Calculated properties

Crystal  Space group  Case  Functional  Result
CsBi2CuS4  Cmcm  element: Cu  PBEsol, harmonic  PBEsol first phonon gap edge ratio (upper/lower, 1 if gapless) 1.16; harmonic ZPVE at the GGA-PBEsol level 25.1 meV per atom; PBEsol vibrational entropy S<sub>vib</sub> at 298 K 329.6 J/(mol K); Cu-projected mean phonon frequency from PBEsol 111 1/cm; PBEsol average force constant of copper 62 N/m; Cu RMS thermal displacement per Cartesian direction at 0 K from PBEsol 0.0546 angstrom
SrCo<sub>2</sub>Al<sub>9</sub>  P6/mmm, #191  element: Al  PBEsol, harmonic  PBEsol first phonon gap edge ratio (upper/lower, 1 if gapless) 1.3; harmonic ZPVE at the GGA-PBEsol level 45.0 meV per atom; PBEsol vibrational entropy S<sub>vib</sub> at 298 K 302 J/(mol K); Al-projected mean phonon frequency from PBEsol 261 1/cm; PBEsol average force constant of aluminum 122 N/m; Al RMS thermal displacement per Cartesian direction at 0 K from PBEsol 0.0528 angstrom